Simulation summary

| crystal | space group | functional | remark | result |
|---|---|---|---|---|
| NOP2Sr6 | C2/m, No. 12 | r²SCAN+rVV10 | - | volume of the unit cell 494.8 Å³; number of formula units Z 2 |
| Hf2Pb3C3Sn2 | R3m | PET-OMAD-S (machine-learned potential) | - | volume of the unit cell (hexagonal axes) 624.2 Å³; number of atoms in the cell 30; volume per atom 20.81 Å³ |
| OSn | Pbcm, No. 57 | vdW-DF-cx | - | volume of the unit cell 142.2 Å³; number of formula units Z 4 |
| Ba4Fe | Pm-3m, No. 221 | MS-B86bl | - | volume of the unit cell (Z = 1) 277.5 Å³ |
| AlCTaTi | P-3m1, No. 164 | PBE | - | volume of the unit cell (Z = 2) 114.0 Å³ |
| Al3La2Pd4Si | P-4m2, No. 115 | r2SCAN | - | volume of the unit cell 193.7 Å³; number of atoms in the cell 10 |
| GaAlN2 | I-42d | PET-OMAD-S (machine-learned potential) | - | volume of the unit cell 174.8 Å³; number of formula units Z 4; volume per atom 10.93 Å³ |
| C4CrMnY2 | Pmn21, No. 31 | r2SCAN | - | volume of the unit cell 191.5 Å³; number of atoms in the cell 16 |
| Sc3ThHfCN4 | C2/m | r2SCAN | - | volume of the unit cell (40 atoms) 521.2 Å³ |
| CuTi3 | Pm-3n, No. 223 | vdW-DF-cx | - | volume of the unit cell 120.8 Å³; number of atoms in the cell 8 |
| CrMgO4V | Imma, No. 74 | r²SCAN+U | - | volume of the unit cell (Z = 4) 295.1 Å³; volume per atom 10.54 Å³ |
| Mg2FeH6 | Fm-3m | r2SCAN | - | volume of the unit cell 257.0 Å³; number of atoms in the cell 36 |
| Cu5In2PdSbSn | Pm, No. 6 | MACE-MPA-0 (machine-learned potential) | - | volume of the unit cell (Z = 1) 179.1 Å³ |
| AgCuS | P63/mmc, No. 194 | vdW-DF-cx | doubtful: it relaxed to a cell whose proportions differ from the given one's by over 8% | volume of the unit cell 94.27 Å³; number of atoms in the cell 6 |
| GaLiNbRh | F-43m, No. 216 | r²SCAN+rVV10 | - | volume of the unit cell (Z = 4) 225.1 Å³; volume per atom 14.07 Å³ |
| rutile O2W | - | PET-MAD-S 1.6 (machine-learned potential) | - | volume of the unit cell 65.96 Å³; number of formula units Z 2 |